DFT results

orthorhombic In2Cu2O5 (Pna21, orthorhombic) / r2SCAN meta-GGA / shear modulus 58.1 GPa / Young's modulus 154 GPa / Poisson ratio 0.32 / density 6.77 g/cm³ / hydrostatic bulk modulus 144 GPa / universal anisotropy index 0.58
Nb3Au on BP(001) / r2SCAN meta-GGA / interface energy 1.14 J/m²